First-principles data

1. CrNb2O6 (C2/c), at 600 K: r²SCAN+U median mean free path of heat carriers 11 nm, median group velocity v_g of the heat carriers 3.2 km s⁻¹, median relaxation time of heat-carrying phonons 3.3 ps
2. InGa₃N₄ (No. 156), 600 K: r2SCAN median mean free path of heat carriers 67 nm, median group velocity v_g of the heat carriers 3.3 km s⁻¹, median relaxation time of heat-carrying phonons 18 ps